compound & space group & theory & result \\
\hline
TeSe$_{2}$ & P4$_{1}$2$_{1}$2, No. 92 & PET-OMat-S (machine-learned potential) & unit cell volume 388.2 Å³; number of formula units Z 4 \\
MgZnO$_{2}$ & P4/mmm, No. 123 & MACE-MPA-0 (machine-learned potential) & volume of the conventional unit cell 39.77 Å³; number of formula units Z 1 \\
ScNi2Si2 & I4/mmm & GGA-PBE & conventional cell volume 140.1 Å³; number of formula units Z 2 \\
BaMn$_{2}$P$_{2}$ & I4/mmm, No. 139 & r2SCAN+rVV10 & conventional cell volume (10 atoms) 209.1 Å³; volume per atom 20.91 Å³ \\
W$_{3}$S$_{2}$Se$_{2}$Te$_{2}$ & P3m1, No. 156 & rev-vdW-DF2 & conventional cell volume (9 atoms) 195.8 Å³; volume per atom 21.75 Å³ \\
MnSn$_{4}$ & I4/mmm, No. 139 & r²SCAN & cell volume (10 atoms) 256.2 Å³; volume per atom 25.62 Å³ \\
LiMnFeGe & F$\bar{4}$3m, No. 216 & GGA-PBE & unit cell volume 188.8 Å³; number of atoms in the cell 16; volume per atom 11.80 Å³ \\
Hf$_{2}$IrPdSi$_{2}$ & Pmc2$_{1}$, No. 26 & GGA-PBEsol & unit cell volume 187.3 Å³; number of atoms in the cell 12; volume per atom 15.61 Å³ \\